At the SevenNet-l3i5 (machine-learned potential) level, La2NiSi3 (P-6m2) shows a unit-cell volume (Z = 1) of 126.4 Å³.

At the PBE+U level, Rb2Co2As2O7 (Imm2) shows a unit-cell volume of 510.4 Å³ and a number of atoms in the cell of 26.

At the DFT-PBEsol level, ordered Si1.5Ge1.5N4 (C2) shows a unit-cell volume of 291.8 Å³ and a number of atoms in the cell of 28.

At the DFT-r2SCAN level, VNi4Ge (C2/m) shows a unit-cell volume of 134.8 Å³, a number of atoms in the cell of 12 and a volume per atom of 11.23 Å³.

At the MACE-MPA-0 (machine-learned potential) level, Mg2ZrNi4Ge (P4/mmm) shows a unit-cell volume (8 atoms) of 114.0 Å³.

At the DFT-HSE06 level, Hf5Cr (Cmmm) shows a unit-cell volume (12 atoms) of 249.6 Å³.

At the PET-OMAD-S+D3(BJ) (machine-learned potential) level, 3R-MoSSe (R3m) shows a unit-cell volume (hexagonal axes) of 155.9 Å³ and a number of formula units Z of 3.

According to r2SCAN+rVV10, NiAs-type CoSb (P6_3/mmc) has a unit-cell volume (4 atoms) of 65.39 Å³.